First-principles data

Ba2Pd6AuP (space group C2/m, monoclinic) was studied in r2SCAN, where its field gradient Vzz (Ba) equals 1.56 ×10²¹ V/m², its quadrupole coupling size (Ba) equals 8.91 MHz, its highest NQR line (Ba) equals 4.49 MHz, its field gradient Vzz (P) equals -4.72 ×10²¹ V/m² and its field gradient's asymmetry (P) equals 0.39.

Within r2SCAN, Hf2Pt2Sn (space group P4/mbm) is found to have a field gradient Vzz (Sn) of 4.05 ×10²¹ V/m² and a field gradient's asymmetry (Sn) of 0.00.

Ti6ZnIn (space group Pm-3, cubic) was studied in r2SCAN, where its field gradient Vzz (Ti) equals 3.58 ×10²¹ V/m², its field gradient's asymmetry (Ti) equals 0.14, its quadrupole coupling size (Ti) equals 21.4 MHz, its highest NQR line (Ti) equals 4.58 MHz, its field gradient Vzz (Zn) equals 0.20 ×10²¹ V/m² and its field gradient's asymmetry (Zn) equals 0.81.

Within r2SCAN, Sr2Pt2Ag (space group Immm, orthorhombic) is found to have a field gradient Vzz (Sr) of -5.49 ×10²¹ V/m², a field gradient's asymmetry (Sr) of 0.99, a quadrupole coupling size (Sr) of 40.5 MHz, a highest NQR line (Sr) of 6.17 MHz, a field gradient Vzz (Ag) of 13.5 ×10²¹ V/m² and a field gradient's asymmetry (Ag) of 0.96.

Mg2Cd3TeS4 (space group I-4m2) was studied in r2SCAN+rVV10, where its field gradient Vzz (Mg) equals 0.85 ×10²¹ V/m², its field gradient's asymmetry (Mg) equals 0.03, its quadrupole coupling size (Mg) equals 4.09 MHz, its highest NQR line (Mg) equals 1.23 MHz, its field gradient Vzz (Te) equals 17.0 ×10²¹ V/m² and its field gradient's asymmetry (Te) equals 0.00.

Within r2SCAN, Cu2HgSiTeS3 (space group Cm) is found to have a field gradient Vzz (Cu) of 1.91 ×10²¹ V/m², a field gradient's asymmetry (Cu) of 0.13, a quadrupole coupling size (Cu) of 10.2 MHz, a highest NQR line (Cu) of 5.10 MHz and a field gradient Vzz (Si) of 0.81 ×10²¹ V/m².

Within r2SCAN, La2In2Si (space group Cmcm, orthorhombic) is found to have a field gradient Vzz (Si) of -1.92 ×10²¹ V/m² and a field gradient's asymmetry (Si) of 0.04.

Within r2SCAN+rVV10, La3PTe2 (space group Immm, orthorhombic) is found to have a field gradient Vzz (P) of 2.48 ×10²¹ V/m², a field gradient's asymmetry (P) of 0.20, a field gradient Vzz (Te) of -3.61 ×10²¹ V/m² and a field gradient's asymmetry (Te) of 0.71.

Y2Pd3Si2 (space group C2/m, monoclinic) was studied in r2SCAN, where its field gradient Vzz (Y) equals 4.01 ×10²¹ V/m², its field gradient's asymmetry (Y) equals 0.08, its field gradient Vzz (Si) equals -1.92 ×10²¹ V/m² and its field gradient's asymmetry (Si) equals 0.50.

LaNi2In2 (space group C2/m, monoclinic) was studied in r2SCAN, where its field gradient Vzz (La) equals 10.5 ×10²¹ V/m², its field gradient's asymmetry (La) equals 0.33, its quadrupole coupling size (La) equals 52.3 MHz, its highest NQR line (La) equals 11.1 MHz, its field gradient Vzz (Ni) equals 7.29 ×10²¹ V/m² and its field gradient's asymmetry (Ni) equals 0.46.

Within r2SCAN, BaAu10In2 (space group Fmmm, orthorhombic) is found to have a field gradient Vzz (Ba) of -0.67 ×10²¹ V/m², a quadrupole coupling size (Ba) of 3.83 MHz, a highest NQR line (Ba) of 2.14 MHz, a field gradient Vzz (In) of -1.02 ×10²¹ V/m² and a field gradient's asymmetry (In) of 0.45.

Within r2SCAN, Ag3BiF7 (space group Cm) is found to have a field gradient Vzz (Bi) of -14.6 ×10²¹ V/m², a field gradient's asymmetry (Bi) of 0.73, a quadrupole coupling size (Bi) of 149 MHz and a highest NQR line (Bi) of 23.7 MHz.